First-principles data

| compound | space group | system | functional | result |
|---|---|---|---|---|
| La4YN5 | I4 | at 300 K | r2SCAN | third-order force as a percentage of the second-order force for classical thermal displacements 14; 100 × τ_4ph⁻¹/τ_total⁻¹ for heat-carrying modes 14; Wigner coherence term as a percentage of total κL 16 |
| AuInO2 | R-3m | - | r2SCAN | ion-clamped dielectric constant 5.84; ionic dielectric constant 3.31; optical index n 2.42; Δn 0.205; sub-bandgap reflectance 0.172; electronic polarisability 8.70 Å³ per formula unit |
| Fe₇Ni | I4/mmm | - | r2SCAN | rigidity modulus 87.5 GPa; Young's modulus 227 GPa; Poisson's ratio ν 0.30; D_calc 8.03 g cm⁻³; hydrostatic bulk modulus 189 GPa; elastic anisotropy index Aᵁ 0.62 |
| LiTa3O8 | C2/c | Cl on O's site, site 8f at 0.15 0.05 0.06, in the growth that favours it most | r2SCAN with HSE06 band edges | defect formation energy with EF halfway between the VBM and CBM -0.19 eV |
| CaCu2O3 | Cmmm | - | r2SCAN | energy separation to the next valence band of the same spin 0.07 eV |
| KGdRu₂O₆ | P4/mmm | on the lattice of KLaRu2O6 | PBEsol | DOS near EF (about ±0.2 eV) 0.701 states/eV per atom; near-EF spin polarization 12.32 % |
| Sr₂CrPt₄Ga₃ | P-4m2 | - | r2SCAN | bare plasma frequency ωpl 2.57 eV; RMS Fermi velocity 3.17 ×10⁵ m/s; electrical resistivity times electron MFP 26.2 ×10⁻¹⁶ Ω m²; ħω_p,min 2.47 eV; largest intraband plasma frequency 2.62 eV; resistivity × MFP along the best axis 23.7 ×10⁻¹⁶ Ω m² |
| Ba₂Ir₅B₄ | Fmmm | Ir-193 Moessbauer spectrometry | r2SCAN | average isomer shift relative to Ir metal 0.23 mm/s |
| (010)-oriented La₃GaO₆ surface | Cmc2₁ | outermost layer 2 O, subsurface O, from the bulk band edges | r2SCAN | surface ionization potential 5.69 eV |
| MgCu₂GeSe₄ | I-42m | -3% uniaxial strain along [001] | r2SCAN | lowest optical-branch frequency at the BZ center (negative for an imaginary mode) 58.30 cm⁻¹ |
| MgAuO₂ | Cmmm | at 300 K | r2SCAN | intragrain lattice thermal conductivity along a for a grain size of 100 nm 9.3 W/mK; lattice thermal conductivity along the b axis within a single 100 nm grain 5.1 W/mK; lattice thermal conductivity along the c axis within a single 100 nm grain 14 W/mK |
| ZrPd2Al5 | I4/mmm | - | r2SCAN | C11 232 GPa; C12 63.2 GPa; C13 87.4 GPa; C33 229 GPa; C44 91.9 GPa; C66 84.7 GPa |